Simulation summary

Compound, Space group, Theory, Volume [Å³ per atom]
ordered In0.5Al0.5P0.25As0.75, P-4m2, DFT-r2SCAN, 25